{"compound": "CaLa2RhS2O4", "space_group": "P-1", "method": "HSE06 hybrid DFT", "remark": "another spin order may be lower", "net moment [μB/formula unit]": 1.0}
{"compound": "rhombohedral MnNiF₆", "space_group": "R-3, rhombohedral", "method": "DFT (PBEsol)", "net moment [μB/formula unit]": 5.00}
{"compound": "Cu3Au-type PtNi₃", "method": "DFT (PBEsol)", "net moment [μB/formula unit]": 2.35}
{"compound": "triclinic Rb₄SnO₄", "space_group": "P-1, triclinic", "method": "r2SCAN meta-GGA", "net moment [μB/formula unit]": 0.00}
{"compound": "tetragonal SrCu₂Ge₂", "space_group": "I4/mmm, tetragonal", "method": "r2SCAN meta-GGA", "net moment [μB/formula unit]": 0.00}
{"compound": "tetragonal Co₄Ni₁₅Pd", "space_group": "P4/mmm, tetragonal", "method": "r2SCAN meta-GGA", "net moment [μB/formula unit]": 19.33}
{"compound": "monoclinic Na₂CuPt₂O₆", "space_group": "C2/m, monoclinic", "method": "r2SCAN meta-GGA", "net moment [μB/formula unit]": 0.00}
{"compound": "monoclinic Tl₃Mn₂PaS₆", "space_group": "C2/m, monoclinic", "method": "r2SCAN meta-GGA", "net moment [μB/formula unit]": 0.00}